LaThN2Br (space group P3m1) by DFT (r2SCAN) -> volume of the unit cell (5 atoms) 110.3 Å³, volume per atom 22.06 Å³
Mg3ZnSi2O8 (space group R-3m) by SevenNet-0 (machine-learned potential) -> volume of the conventional unit cell (hexagonal axes) 410.6 Å³, number of formula units Z 3
TiNb3CN3 (space group Pm-3m) by DFT (PBEsol) -> cell volume 83.04 Å³, number of formula units Z 1, volume per atom 10.38 Å³
BaHo2NiO5 (space group Immm) by r2SCAN+U -> volume of the conventional unit cell 242.8 Å³, number of atoms in the cell 18
CsVO3 (space group Pbcm) by B3LYP (remark: it relaxed far from the starting structure) -> conventional cell volume 473.2 Å³, number of formula units Z 4, volume per atom 23.66 Å³
Ta3Te5 (space group C2/m) by r2SCAN+rVV10 -> cell volume V 2556 Å³, number of atoms in the cell 96
beta-titanium by DFT (PBEsol) -> unit cell volume (2 atoms) 33.35 Å³
AgCuIn4 (space group I422) by DFT (PBEsol) -> unit-cell volume 244.8 Å³, number of atoms in the cell 12, volume per atom 20.40 Å³